Simulation summary

rhombohedral ordered CdTe₀.₈S₀.₂ in R3m, rhombohedral by r2SCAN+rVV10 → G 13.8 GPa, modulus of elasticity in tension 37.5 GPa, lateral contraction ratio ν 0.36, density 5.63 g cm⁻³, bulk modulus B 45.0 GPa, A^U 1.1